Ir₅Ga₆ [Immm, no. 71] by r²SCAN (remark: metallic, and in good metals electrons carry most of the heat) => Pugh's ductility index (B/G) 2.65, longitudinal speed of sound 4.67 km/s, speed of sound (transverse waves) 2.34 km/s, Debye velocity 2.62 km/s, Debye temperature 320 K, κ_min 0.87 W/(m·K)